formula	space group	method	shortest Cu–Cu distance [angstrom]	first-neighbor distance r(Cu–Sn) [angstrom]	first-neighbor distance r(Eu–Cu) [angstrom]
monoclinic EuCu2Sn2	C2/m	r2SCAN	2.58	2.59	3.15